At the rVV10 level, ZnAgAu2Zr2Mg2 [P-4m2, no. 115] shows an electronic DOS in a window of about ±0.2 eV centered on the Fermi energy of 0.316 states/eV per atom.
According to r2SCAN with spin–orbit coupling, the Rh-Pt compound Rh2Pt3 [I4/mmm, no. 139] has a magneto-crystalline anisotropy energy density K_MCA of 2.66 MJ/m³ and a magnetocrystalline energy of 0.61 meV per magnetic atom.
At the r2SCAN meta-GGA level, a (10-11) slab of barium nickel cobalt oxide (BaNiCo3O8) [R-3m, no. 166] (2 O termination above BaCo2 and, on the other side, 2 O termination above NiCo) shows a surface energy γ̄ (mean of top and bottom surfaces) of 1.28 J/m² and a directionally averaged mean tensile surface stress f of 1.0 N/m.
According to r2SCAN meta-GGA, the Y-Zr-Co compound YZr3Co8 [R3m, no. 160] has a ρ × λ (worst axis) of 23.4 ×10⁻¹⁶ Ω m² and a spin polarization of the current of 30 %.